Calculated properties

With r2SCAN meta-GGA, we obtain for ZrPtGa in P-62m a field gradient Vzz (Zr) of -3.86 ×10²¹ V/m², a field gradient's asymmetry (Zr) of 0.79, a quadrupole coupling size (Zr) of 16.4 MHz, a highest NQR line (Zr) of 4.50 MHz, a field gradient Vzz (Ga) of -2.48 ×10²¹ V/m² and a field gradient's asymmetry (Ga) of 0.84. With r2SCAN+SOC, we obtain for electrons in La2Hf2O7 in Cmc21 a Seebeck coefficient at 900 K (doping 1e+18 per cm³) of -703 μV/K, a Seebeck coefficient at 900 K (doping 1e+19 per cm³) of -505 μV/K, a Seebeck coefficient at 900 K (doping 1e+20 per cm³) of -306 μV/K and a Seebeck coefficient at 900 K (doping 1e+21 per cm³) of -113 μV/K. With HSE06 hybrid DFT, we obtain for AlLiO2 in I41/amd an electronic permittivity of 2.99, a refractive index of 1.73, a birefringence of 0.009, a reflectance below the gap of 0.071 and an electronic polarisability of 2.95 Å³ per formula unit. In the lab, AlLiO2 (orthorhombic, Pna21) shows a refractive index of 1.615 (at 589 nm, greatest principal value). Calculations on Zn8Si in I4/mmm with r2SCAN meta-GGA yield a calculated band gap of 0.00 eV. Calculations on NaCo3(HPO4)2(PO4) in C2/c with HSE06 hybrid DFT yield a calculated band gap of 4.50 eV. With PET-OMat-S+D3(BJ) (machine-learned potential), we obtain for Ag2Mg2Sr3As4 in P-3m1 an elastic constant C44 of 34.93 GPa, a Poisson's ratio (Hill average) of 0.238, a longitudinal speed of sound in a polycrystal of 4.393 km/s, a transverse speed of sound in a polycrystal of 2.575 km/s and an elastic Debye temperature of 292.9 K. With r2SCAN+D4, we obtain for ordered Mg0.25Zn0.75Se in P3m1 (constrained to the MgZn3S4 lattice) a hole mass (harmonic mean over directions) of 0.401 m_e. Calculations on C8H6Br2CuN2 in C2/m with r2SCAN+rVV10 yield an energy above hull of 248 meV/atom, a cohesive energy of 4.92 eV/atom and a density of 2.69 g/cm³. Calculations on LuCuS2 in P3m1 with r2SCAN meta-GGA (remark: signs depend on the cell's orientation) yield an ions' part of the Pockels coefficient (r33) of -0.12 pm/V, an ions' part of the Pockels coefficient (r22) of -1.21 pm/V, an ions' part of the Pockels coefficient (r51) of 0.96 pm/V and an ions' part of the Pockels coefficient (r13) of 0.50 pm/V. Calculations on MnI2O6 in P21 with HSE06 hybrid DFT yield a calculated band gap of 3.40 eV. Calculations on GaPdF6 in P-1 (calculated at 600 K) with r2SCAN meta-GGA yield a median free path (heat carriers) of 13 nm, a median speed (heat carriers) of 3.2 km/s and a median lifetime (heat carriers) of 3.7 ps. Calculations on Cs3Zn2CoF9 in R-3m with r2SCAN+U yield an energy above hull of 8 meV/atom and a density of 5.08 g/cm³. Calculations on KCsSb2O4 in C2 with DFT (PBEsol) (remark: doubtful: it relaxed to a cell whose proportions differ from the given one's by over 8%) yield a formation energy of -1.53 eV per atom. Calculations on CaPd2Au in R-3m with r2SCAN meta-GGA yield an interband ε2 (0.5 eV) of 47, an interband ε2 (0.75 eV) of 30, an interband ε2 (1 eV) of 32, an interband ε2 (1.25 eV) of 37, an interband ε2 (1.5 eV) of 30 and an interband ε2 (2 eV) of 20. With r2SCAN meta-GGA, we obtain for SnAuAg6 in Pmm2 a volume of 18.0 Å³ per atom. Calculations on AlFeCo2 in P4/mmm with r2SCAN meta-GGA yield a nearest neighbours (Co–Fe) of 2.43 Å and a nearest neighbours (Co–Al) of 2.49 Å.